Simulation summary

GGA-PBEsol run on NaAlSn5 [P1], temperature: 300 finished: lattice thermal conductivity in its best direction at 300 K by the Boltzmann equation in PBEsol = 1.01 W/(m K), mean lattice thermal conductivity with one isotope of each element at 300 K by the Boltzmann equation in PBEsol = 0.87 W/(m K), share of the heat-carrying phonons' scattering that is by four-phonon collisions at 300 K by the Boltzmann equation in PBEsol = 23.4 %, free path beyond which half of the heat is carried at 300 K by the Boltzmann equation in PBEsol = 58.2 nm, lattice thermal conductivity along a at 300 K by the Boltzmann equation in PBEsol = 0.82 W/(m K), lattice thermal conductivity along b at 300 K by the Boltzmann equation in PBEsol = 0.95 W/(m K)
r2SCAN meta-GGA run on Cd1 O4 Pb1 Sr1 [P2/m, monoclinic] finished: field gradient Vzz (Sr) = -8.01 ×10²¹ V/m², field gradient's asymmetry (Sr) = 0.74, quadrupole coupling size (Sr) = 59.1 MHz, highest NQR line (Sr) = 9.39 MHz, field gradient Vzz (Cd) = 6.10 ×10²¹ V/m², field gradient's asymmetry (Cd) = 0.45
HSE06 hybrid DFT run on In5Ta5O4(CN2)F20 [P4/nmm] finished: net moment = 0.00 μB/atom
r2SCAN meta-GGA run on As3 In1 O9 [Cc, monoclinic] finished: largest Pockels coefficient = 1.48 pm/V, largest n3r = 7.83 pm/V, largest n3r over the permittivity along the field = 1.26 pm/V
GGA-PBEsol run on Al1 As1 In1 P1 [P3m1, trigonal], uniaxial strain ∥ [1-100]: +3%, transverse dimensions constant finished: hole mass (harmonic mean over directions) = 0.157 m_e, energy relative to the unstrained cell = 7.265 meV/atom, uniaxial stress, positive in tension = 3.340 GPa
r2SCAN meta-GGA run on Ga1 In1 O7 Zn4 [P63/mmc, hexagonal], In 3d XPS peak, reference: indium, in space group 139 finished: binding energy from the valence band top = 442.87 eV, binding energy shift = -1.03 eV, initial state part of the shift = -2.78 eV, screening part of the shift = 1.75 eV
r2SCAN meta-GGA run on Au1 O1 Zr2 [Cmcm, orthorhombic] finished: states at Fermi level with spin-orbit coupling = 0.53 per eV per atom
r2SCAN meta-GGA run on La1 Pt2 Sr1 [Amm2, orthorhombic] finished: interband ε2 (0.5 eV) = 28, interband ε2 (0.75 eV) = 15, interband ε2 (1 eV) = 9.3, interband ε2 (1.25 eV) = 7.6, interband ε2 (1.5 eV) = 10, interband ε2 (2 eV) = 15